Within r²SCAN, tetragonal intermetallic Sr2PtAg3Sn4 (P-4m2) is found to have a N(EF) with SOC of 0.44 per eV per atom.